Computed values

When triclinic Ag2NiCo2Rh (space group P1) is calculated with PET-OMat-S (machine-learned potential), the cell volume per atom is 13.8 A^3/atom.
We ran DFT-r2SCAN on Y3Au2Mg3 (space group P-62m) and found that its cell volume per atom is 24.9 A^3/atom.
When a random mixed crystal of MgxTb1−xS (x = 0.5) (space group Fm-3m) is calculated with DFT-r2SCAN, the cell volume per atom is 19.7 A^3/atom.
We ran DFT-r2SCAN on triclinic Ni2Co7Fe (space group P-1) and found that its cell volume per atom is 10.8 A^3/atom.
When Zn4OTe3 (space group P-43m) (+1.5% biaxial strain in the (001) plane) is calculated with optB88-vdW, the cell volume per atom is 24.8 A^3/atom.
When Al4N2PAs (space group Pm) is calculated with DFT-HSE06, the cell volume per atom is 15.4 A^3/atom.
We ran DFT-r2SCAN on SrCaAu2P2 (space group P-3m1) and found that its cell volume per atom is 21.9 A^3/atom.
We ran DFT-r2SCAN on rhombohedral Ni9K2B6 (space group R-3c) and found that its cell volume per atom is 11.6 A^3/atom.
When cubic VCsN2 (space group Fd-3m) is calculated with PET-OMAD-S (machine-learned potential), the cell volume per atom is 17.7 A^3/atom.
We ran MACE-MPA-0 (machine-learned potential) on tetragonal Cu2SrO2 (space group I41/amd) (+2% equibiaxial strain in (100)) and found that its cell volume per atom is 15.4 A^3/atom.
When orthorhombic Zn5Co2Y (space group Immm) is calculated with DFT-r2SCAN, the cell volume per atom is 15.7 A^3/atom.
We ran DFT-r2SCAN on trigonal ZnCu2FeCa2As4 (space group P3m1) and found that its cell volume per atom is 19.7 A^3/atom.
We ran PET-OMat-S (machine-learned potential) on trigonal Al3InP3As (space group P3m1) and found that its cell volume per atom is 22.8 A^3/atom.
We ran MACE-MPA-0 (machine-learned potential) on trigonal Mo3TiC2P2 (space group P3m1) and found that its cell volume per atom is 12.2 A^3/atom.
When C2H3AgClN (space group P21/m) (at 1.5 GPa) is calculated with PBEsol+D3, the cell volume per atom is 11.3 A^3/atom.
We ran DFT-PBEsol on rhombohedral Al2Ga5SbAs6 (space group R3m) (+1% axial strain in the [11-20] direction) and found that its cell volume per atom is 23.7 A^3/atom.
When triclinic PbSnBe2PAs3 (space group P1) is calculated with DFT-HSE06, the cell volume per atom is 21.9 A^3/atom.
When Li2TeIBr5 (space group Cm) is calculated with r2SCAN+D3(BJ), the cell volume per atom is 29.0 A^3/atom.
When rhombohedral Ti2HfC2 (space group R-3m) is calculated with DFT-r2SCAN, the cell volume per atom is 13.1 A^3/atom.
We ran DFT-r2SCAN on orthorhombic AlAgMg (space group Amm2) and found that its cell volume per atom is 18.2 A^3/atom.
When cubic Al8InNa6Rb17F48 (space group Fm-3m) is calculated with DFT-r2SCAN, the cell volume per atom is 15.1 A^3/atom.
We ran r2SCAN+rVV10 on tetragonal Mn6SiPo4 (space group I4/mmm) and found that its cell volume per atom is 26.3 A^3/atom.
We ran DFT-r2SCAN on hexagonal Ru6Li2NaO12 (space group P-6) and found that its cell volume per atom is 10.1 A^3/atom.
When InSbSe (space group Pnma) is calculated with DFT-r2SCAN, the cell volume per atom is 30.8 A^3/atom.